Calculated properties

We ran r2SCAN+rVV10 on F-43m InP(110) on Fm-3m PbS(110), fit 2 and found that its work of separation is 1.03 J/m², its shortest distance across is 2.57 Å and its interface dipole is 0.732 eV.